| compound | symmetry | case | functional | remark | result |
|---|---|---|---|---|---|
| Ba3YSn2O9 | P-3m1, no. 164 | - | r²SCAN | - | log moment slope with log volume 0.28; hydrostatic bulk modulus 137 GPa |
| Ca2Ge0.25Si0.75O4 | Pnma, no. 62 | configurationally random alloy | r²SCAN | - | mean nearest neighbour distances (Ge–O) 1.76 Å; mean nearest neighbour distances (Si–O) 1.64 Å |
| Ru3Al | Fm-3m, no. 225 | on the lattice of Fe3Al | HSE06 | - | lowest optical phonon at the zone centre (negative if imaginary) 245.6 cm⁻¹ |
| C10H28Cl4P4Si | P-1, no. 2 | - | r2SCAN+rVV10 | - | elastic constant (C24) -0.8 GPa; elastic constant (C25) 0.3 GPa; elastic constant (C26) -0.9 GPa; elastic constant (C34) -1.3 GPa; elastic constant (C35) 3.5 GPa; elastic constant (C36) -0.9 GPa |
| Ti | P6/mmm | - | AM05 | - | density of states within about 0.2 eV of the Fermi level 1.002 states/eV per atom; mean Fermi velocity 2.168 10⁵ m/s |
| Al2NP | Pmc21, no. 26 | - | SevenNet-l3i5+D3(BJ) (machine-learned potential) | - | lowest optical phonon at the zone centre (negative if imaginary) 100.7 cm⁻¹ |
| Mn6GeSi | P4/mmm, no. 123 | - | r²SCAN | metallic, and in good metals electrons carry most of the heat | bulk over shear modulus 1.17; longitudinal sound speed 5.27 km/s; transverse sound speed 3.33 km/s; mean sound speed 3.67 km/s; Debye temperature 462 K; minimum lattice thermal conductivity 1.2 W/(m K) |
| Y5Ir4Sn | P4/mmm | - | r²SCAN | - | volume 21.3 Å³ per atom |
| RaPa2N4 | Fd-3m, no. 227 | - | r²SCAN | - | mean Bader charge (Ra) 1.47 e; mean Bader charge (Pa) 2.53 e; mean Bader charge (N) -1.63 e |
| BaAg2Zn2 | P-1, no. 2 | - | r²SCAN | - | mean Bader basin volume (Ba) 29.3 Å³; mean Bader basin volume (Ag) 27.0 Å³; mean Bader basin volume (Zn) 18.7 Å³ |
| SrPd7Bi2P2 | C2/m | - | r²SCAN | - | electrons per atom (filled shells, Pd 4d) 9.3; band centre from the Fermi level (filled shells, Pd 4d) -3.15 eV; electrons per atom (filled shells, Bi 6s) 1.8; band centre from the Fermi level (filled shells, Bi 6s) -11.02 eV; electrons per atom (filled shells, Bi 6p) 3.1; band centre from the Fermi level (filled shells, Bi 6p) -3.45 eV |
| InAl8 | I4/mmm, no. 139 | - | GGA-PBEsol | without LO-TO splitting | top optical phonon 283 cm⁻¹ |
| IrIn5(100) surface | I4/mcm, no. 140 | 10.6 Å film | r²SCAN | - | surface energy 0.65 J/m² |
| Y4Rh2Pd | I-42d | - | r²SCAN | - | unscreened plasma energy of free electrons 2.27 eV; least unscreened plasma energy over polarisations 2.18 eV; lowest plasmon 10.83 eV; sunlight absorbed by an opaque piece 43 %; daylight through a 10 nm film 22 %; width of hyperbolic range 0.00 eV |
| Bi4Ge3O12(110) on a cubic CdS(110) substrate | - | - | r2SCAN+rVV10 | - | shortest distance across 2.20 Å |
| Fd-3m Bi2Ir2O7(110) on F-43m ZnTe(110) | - | - | r2SCAN+rVV10 | this method failed a lab check: work of separation | work of separation 0.67 J/m² |
| 3R-tantalum diselenide | - | +1.5% shear strain between [1-100] and [11-20] | rVV10 | - | lowest optical phonon at the zone centre (negative if imaginary) 128.6 cm⁻¹ |
| CoP3O9 | P-1, no. 2 | - | r2SCAN+U shifted to the HSE06 gap | - | refractive index at 589 nm (at 31° from b) 1.70; refractive index at 589 nm (at 30° from a) 1.75; refractive index at 589 nm (at 56° from c) 2.11 |
| HfTi2Zn | P4/mmm, no. 123 | - | r²SCAN | - | mean Bader charge (Hf) 0.31 e; mean Bader charge (Ti) 0.57 e; mean Bader charge (Zn) -1.46 e |
| Y4GeN3 | P63/mmc, no. 194 | - | r²SCAN | - | interband ε2 (0.5 eV) 26; interband ε2 (0.75 eV) 24; interband ε2 (1 eV) 25; interband ε2 (1.25 eV) 19; interband ε2 (1.5 eV) 14; interband ε2 (2 eV) 6.3 |
| NaSCN·2H2O | C2/c, no. 15 | n-type carriers | r2SCAN + spin-orbit coupling | - | highest power factor over relaxation time (300 K) 8.4 ×10¹⁰ W/(m K² s); highest power factor over relaxation time (600 K) 15 ×10¹⁰ W/(m K² s); highest power factor over relaxation time (900 K) 19 ×10¹⁰ W/(m K² s) |
| C15 GdFe2 | Fd-3m | (111) surface, ending in half a plane of Fe over Gd | r²SCAN | - | work function 2.78 eV |
| Ge2TeSe | Pm | neutral Te vacancy, Te-rich | r2SCAN+rVV10 | - | unrelaxed formation energy 2.48 eV; change of net moment 0.0 μB |
| film of largely disordered Al3Ir on amorphous Al2O3, with 7 O/nm² at the interface | - | - | r2SCAN with HSE06 band edges | a learned potential made the glass; doubtful | hole barrier 4.947 eV |
| Hf3Nb2Sn3 | P63/mcm, no. 193 | - | r²SCAN | - | absorption of a small sphere in water (400 to 700 nm) 14 μm²/μm³; absorption of a small sphere in water (700 to 1350 nm) 4.4 μm²/μm³ |
| tungsten diselenide (WSe2) | P-6m2, no. 187 | hole transport | HSE06 + spin-orbit coupling | - | Seebeck coefficient at 900 K (doping 1e+18 per cm³) 672 μV/K; Seebeck coefficient at 900 K (doping 1e+19 per cm³) 474 μV/K; Seebeck coefficient at 900 K (doping 1e+20 per cm³) 278 μV/K; Seebeck coefficient at 900 K (doping 1e+21 per cm³) 98 μV/K |
| BeZn3S2Se2(11-20) surface | R3m, no. 160 | 9.5 Å film | r²SCAN | - | surface ionization energy 6.17 eV |
| Rb3V2F7 | I4/mmm, no. 139 | - | r2SCAN+U | - | energy above hull 0.0 meV/atom; density 4.20 g/cm³ |
| Ca3Ga2N4 | C2/c, no. 15 | - | the study of doping limits (r2SCAN, against HSE06's band edges) | - | n-type doping limit below the conduction-band bottom 0.76 eV; p-type doping limit above the valence-band top 0.36 eV; lower doping limit 0.36 eV |
| Fe3Al2B2 | P2/m | (001) surface, ending in Al over Fe | r²SCAN | - | moment within spheres of topmost atoms (Fe) 2.27 μB |
| Hf2Ga2N | P1, no. 1 | - | r²SCAN | - | net moment 0.00 μB per atom |
| BaZnGe(10-11) surface | P63/mmc, no. 194 | top layer a half layer of Ba, then Zn | r²SCAN | - | outer atoms move out from slab middle (Ba) -0.24 Å |